DFT results

V2O3 (space group Iba2), (011) surface, ending in VO2 over V2O2, from the bulk band edges by HSE06 → surface electron affinity (EA) 2.8 eV
SnCu₂Cl₆, Au atom occupying a Cu lattice site (Au_Cu) in a sheet, 1 in 8 by PBEsol → electron affinity (EA) 5.2 eV
Sn4GeTe5 (space group R-3m), (11-20) surface, 4.4 Å film by mBEEF → surface electron affinity (EA) 4.0 eV
Cd3Zn2S5 (space group C2), (100) surface, 17.9 Å film by r2SCAN → surface electron affinity (EA) 4.9 eV